Within PBE+D3(BJ), Pd$_3$In$_2$AlI$_2$ (space group No. 119) is found to have a volume of the conventional unit cell (Z = 2) of 361.4 Å³.
Ru$_4$CSi$_3$ (space group No. 146) was studied in rSCAN, where its volume of the conventional unit cell (hexagonal axes) equals 301.5 Å³ and its number of atoms in the cell equals 24.
Within r2SCAN+rVV10, Dy(H$_2$PO$_2$)$_3$ (space group No. 12) is found to have a volume of the conventional unit cell (Z = 4) of 794.2 Å³.
CuGa$_5$S$_8$ (space group No. 5) was studied in r2SCAN meta-GGA, where its volume of the conventional unit cell (28 atoms) equals 579.0 Å³.
TaSi$_3$C$_4$ (space group No. 8) was studied in r2SCAN meta-GGA, where its volume of the conventional unit cell (Z = 2) equals 173.3 Å³.
AgZnF5 (space group P-1) was studied in r2SCAN meta-GGA, where its volume of the conventional unit cell equals 95.76 Å³ and its number of atoms in the cell equals 7.
Within r2SCAN meta-GGA, monoclinic AlNbO$_4$ is found to have a volume of the conventional unit cell of 282.2 Å³ and a number of atoms in the cell of 24.
Within r2SCAN meta-GGA, Ca$_3$Au$_3$PSb$_2$ (space group No. 174) is found to have a volume of the conventional unit cell (9 atoms) of 204.4 Å³ and a volume per atom of 22.71 Å³.
RhCu$_4$Ag$_4$ (space group No. 139) was studied in PET-OMat-S (machine-learned potential), where its volume of the conventional unit cell equals 265.9 Å³, its number of atoms in the cell equals 18 and its volume per atom equals 14.77 Å³.
FeCoPtNi (space group No. 99) was studied in DFT-LDA, where its volume of the conventional unit cell equals 46.54 Å³, its number of atoms in the cell equals 4 and its volume per atom equals 11.64 Å³.
Within DFT-LDA, Co2NiSn (space group P4/mmm) (remark: doubtful: it relaxed to a cell whose proportions differ from the given one's by over 8%) is found to have a volume of the conventional unit cell of 48.13 Å³, a number of atoms in the cell of 4 and a volume per atom of 12.03 Å³.
SrCaY₄O₈ (space group Amm2) was studied in r2SCAN meta-GGA, where its volume of the conventional unit cell equals 406.2 Å³ and its number of formula units Z equals 2.
Within SevenNet-0+D3(BJ) (machine-learned potential), ThOHI (space group No. 166) is found to have a volume of the conventional unit cell (hexagonal axes) of 462.0 Å³, a number of atoms in the cell of 24 and a volume per atom of 19.25 Å³.
Within r2SCAN+rVV10, Sn$_2$SbTe (space group No. 160) is found to have a volume of the conventional unit cell (hexagonal axes) of 741.6 Å³ and a number of atoms in the cell of 24.
Within HSE06 hybrid DFT, Sc$_2$RuIr (space group No. 225) is found to have a volume of the conventional unit cell (Z = 4) of 262.1 Å³.
Te$_2$As$_2$S (space group No. 12) was studied in PET-OMat-S+D3(BJ) (machine-learned potential), where its volume of the conventional unit cell equals 500.7 Å³, its number of formula units Z equals 4 and its volume per atom equals 25.04 Å³.